{"formula": "Pb2AsI", "sg": "R-3m", "xc": "OFR2", "N(E) within ~0.2 eV of E_F [states/eV per atom]": 0.045}
{"formula": "HfTiZr4In4", "sg": "P4/m", "xc": "HSE06", "mean atomic volume [Å³/atom]": 23}
{"formula": "Bi₂InNbO₇", "sg": "Imma", "xc": "r2SCAN", "conduction-band density-of-states effective mass [m₀]": 0.63, "electron effective density of states (Nc) at 300 K [cm⁻³]": 1.3e+19, "energy separation to the next conduction band [eV]": 0.25, "hole effective mass [m₀]": 2.8, "hole density-of-states effective mass [m₀]": 3.8, "valence band effective density of states N_v at 300 K [cm⁻³]": 1.8e+20}
{"formula": "TaV₃Cu₂", "sg": "P1̄", "xc": "r2SCAN", "formation enthalpy [eV per atom]": 0.1}
{"formula": "CuNbSe₂", "sg": "Pnnm", "case": "compare: mixture", "xc": "LDA", "theoretical E_g (LDA) [eV]": 0.00}
{"formula": "Ba₂AgIn₃", "sg": "Cm", "xc": "r2SCAN", "Fermi-level DOS projected onto Ba 5d orbitals (per eV per Ba atom)": 0.67, "Fermi-level DOS projected onto Ag 4d orbitals (per eV per Ag atom)": 0.052, "Fermi-level DOS projected onto In 5s orbitals (per eV per In atom)": 0.039, "Fermi-level DOS projected onto In 5p orbitals (per eV per In atom)": 0.64}
{"formula": "Ba₂Cu₂ZrS₅", "sg": "C2/m", "xc": "r2SCAN", "elastic tensor component C44 [GPa]": 30.3, "elastic tensor component C55 [GPa]": 36.1, "elastic tensor component C66 [GPa]": 42.4, "elastic tensor component C15 [GPa]": 2.1, "elastic tensor component C25 [GPa]": 1.2, "elastic tensor component C35 [GPa]": -4.1}
{"formula": "NaBiInF₆", "sg": "F4̄3m", "xc": "G₀W₀@r²SCAN", "quasiparticle band narrowing at the Fermi energy (G₀W₀ on top of r²SCAN) [%]": -8, "width of the occupied bands in r²SCAN-based single-shot GW [eV]": 0.67, "quasiparticle renormalization factor Z at E_F from G₀W₀ on top of r²SCAN": 0.57}
{"formula": "Tb4SiBr6", "sg": "Pbam", "xc": "r²SCAN+rVV10", "R(450 nm) [%]": 25, "R(550 nm) [%]": 32, "R(633 nm) [%]": 25, "R(650 nm) [%]": 24}
{"formula": "MnPtSi", "sg": "P6̄m2", "xc": "r2SCAN", "Fermi-level DOS projected onto Mn 3d orbitals (per eV per Mn atom)": 0.42, "Fermi-level DOS projected onto Pt 5d orbitals (per eV per Pt atom)": 0.23, "Fermi-level DOS projected onto Si 3p orbitals (per eV per Si atom)": 0.25}
{"formula": "FeTe", "sg": "P63/mmc", "case": "double counting: following, bands: pbesol, kelvin: 600", "xc": "PBEsol+DMFT at 600 K", "magnetic-ion share of the DMFT DOS at the gap edge where that share is smaller (0 if gapless or if a wide band sets the gap) [%]": 0.00}
{"formula": "LiGd₄CuO₈", "sg": "Cmmm", "xc": "r2SCAN", "conduction-band density-of-states effective mass [m₀]": 3.7, "electron effective density of states (Nc) at 300 K [cm⁻³]": 1.8e+20, "CB1–CB2 separation within the CBM spin channel [eV]": 3.81, "hole effective mass [m₀]": 1.3, "hole density-of-states effective mass [m₀]": 3.4, "valence band effective density of states N_v at 300 K [cm⁻³]": 1.6e+20}
{"formula": "InGaZnO₄", "sg": "P2/m", "case": "interstitial F neighboring a N atom occupying an O lattice site, chemically ordered alloy", "xc": "HSE06", "remark": "N_O–F_i(+1) can rearrange into a lower defect; the host may rearrange around N_O–F_i(+1); N_O–F_i can rearrange into a lower defect", "total magnetization for charge state q = +1 [μB]": 1}
{"formula": "Ti₂NbRh₅", "sg": "Pbam", "xc": "r2SCAN", "ρλ product along the least favorable axis [×10⁻¹⁶ Ω m²]": 28.1}
{"formula": "zinc-blende CdS", "sg": "F4̄3m", "case": "In atom occupying a Cd lattice site, under the most favorable growth conditions for the defect", "xc": "r²SCAN with HSE06 band edges", "remark": "further charges may be stable", "ΔH_f (E_F = E_VBM + E_g/2) [eV]": -0.66}
{"formula": "V₂MoSiO₆", "sg": "P1", "xc": "r²SCAN+U and HSE06", "ω_LO,max [cm-1]": 778}
{"formula": "RhIr₃Al₄", "sg": "I4/mmm", "xc": "r2SCAN", "elastic tensor component C11 [GPa]": 411, "elastic tensor component C12 [GPa]": 136, "elastic tensor component C13 [GPa]": 179, "elastic tensor component C33 [GPa]": 367, "elastic tensor component C44 [GPa]": 137, "elastic tensor component C66 [GPa]": 91.4}
{"formula": "orthorhombic MnCoSi", "case": "(001) surface plane, top layer Mn, then Si", "xc": "r2SCAN", "μ_loc (topmost Mn atoms) [μB]": 3.76, "μ_loc (topmost Co atoms) [μB]": 1.05}
{"formula": "Mg2PN3", "sg": "Cmc21", "xc": "RS-DDH", "median optical excitation energy [eV]": 11.50}
{"formula": "RbCu₂ThCl₈", "sg": "P1̄", "xc": "r²SCAN+U+rVV10", "Cu–Cl nearest-neighbor distance [Å]": 2.24, "Th–Cl nearest-neighbor distance [Å]": 2.63, "Rb–Cl nearest-neighbor distance [Å]": 3.36}
{"formula": "Nb₆VCr", "sg": "I4/mmm", "xc": "r²SCAN + spin-orbit coupling", "orbital magnetic moment of vanadium with spins along c [μB]": -0.036, "orbital magnetic moment of chromium with spins along c [μB]": -0.034, "m_L(Cr) with spins along the a direction [μB]": -0.035}
{"formula": "Hf2Cu2Zn", "sg": "P4/mbm", "xc": "r2SCAN", "per-atom electron population of the occupied Hf(5d) states": 3.3, "barycentre of the filled part of the Hf 5d band referenced to the Fermi energy [eV]": -2.22, "per-atom electron population of the occupied Cu(3d) states": 9.6, "barycentre of the filled part of the Cu 3d band referenced to the Fermi energy [eV]": -3.88, "per-atom electron population of the occupied Zn(3d) states": 9.9, "barycentre of the filled part of the Zn 3d band referenced to the Fermi energy [eV]": -7.04}
{"formula": "HgZn₅Se₂Te₄", "sg": "P3m1", "xc": "evGW0@r²SCAN", "theoretical minimum direct band gap [eV]": 0.896}
{"formula": "In₆IrO₁₂", "sg": "R3̄", "xc": "r2SCAN", "V_zz at the In nucleus [×10²¹ V/m²]": -15.8, "In-site field-gradient asymmetry parameter": 0.44, "magnitude of the In quadrupole coupling constant [MHz]": 294, "highest In NQR frequency [MHz]": 48.3}
{"formula": "C₁₅H₁₄Br₂N₂O₃", "sg": "P1̄", "xc": "r²SCAN+rVV10", "formation enthalpy [eV per atom]": -0.2}
{"formula": "rhombohedral SbI₃", "experimental value": "a = 7.466, c = 20.89 Å (BiI3 type, rhombohedral, hexagonal axes)", "xc": "vdW-DF3-opt2", "a [Å]": 7.406, "lattice constant c [Å]": 20.457}
{"formula": "Y₂NbIr₄Ge₃", "sg": "P4̄m2", "xc": "r2SCAN", "Ir–Ge nearest-neighbor distance [Å]": 2.43, "Nb–Ir nearest-neighbor distance [Å]": 2.56, "Y–Ge nearest-neighbor distance [Å]": 3.12}
{"formula": "YFeRh4Ga2", "sg": "P4/mmm", "xc": "r2SCAN", "⟨ε_2^inter⟩ (800–2500 nm)": 29}
{"formula": "Mg₂In", "sg": "Immm", "xc": "r2SCAN", "ρλ product along the least favorable axis [×10⁻¹⁶ Ω m²]": 11.9}
{"formula": "RbGeIO6", "sg": "P312", "xc": "r2SCAN", "high-frequency dielectric constant": 2.87, "ionic dielectric constant": 4.01, "optical index n": 1.69, "optical anisotropy Δn": 0.226, "below-bandgap Fresnel reflectance": 0.066, "electronic part of the polarisability (α_el) [Å³ per formula unit]": 12.9}
{"formula": "Tl₂InVF₆", "sg": "P1̄", "xc": "r²SCAN+U", "formation enthalpy [eV per atom]": -2.4}
{"formula": "KHCO₂", "sg": "Cmcm", "xc": "r2SCAN", "m_e*[100] [m₀]": 1.7, "effective electron mass in the b direction [m₀]": 1.8, "electron effective mass along [001] [m₀]": 2.9}